Cd4ZnS2Se3 (space group R3m), -2% isotropic strain within the (0001) plane by HSE06 hybrid DFT (remark: without LO-TO splitting) => highest Γ-point phonon frequency 303 cm^-1
calcium palladium phosphide CaPd2P (space group Cmcm) by r2SCAN meta-GGA => average atomic basin volume of calcium from Bader analysis 13.0 Å^3, average atomic basin volume of palladium from Bader analysis 20.2 Å^3, average atomic basin volume of phosphorus from Bader analysis 16.9 Å^3